Computed values

Crystal  Symmetry  Functional  Remark  Result
melt-quenched amorphous As–Te–Se (6 at.% As, 7 at.% Te and 87 at.% Se)  -  r2SCAN+rVV10  a learned potential made the glass; this method failed its lab check; its conductivities tend to be low  100 K thermal conductivity by the Allen-Feldman (AF) method 0.118 W/(m K); 150 K thermal conductivity by the Allen-Feldman (AF) method 0.123 W/(m K); 200 K thermal conductivity by the Allen-Feldman (AF) method 0.125 W/(m K); 250 K thermal conductivity by the Allen-Feldman (AF) method 0.126 W/(m K); 400 K thermal conductivity by the Allen-Feldman (AF) method 0.128 W/(m K); 500 K thermal conductivity by the Allen-Feldman (AF) method 0.128 W/(m K)
Ba2ScGeO6  Fm-3m, no. 225  r²SCAN  -  formation energy per atom -2.78 eV per atom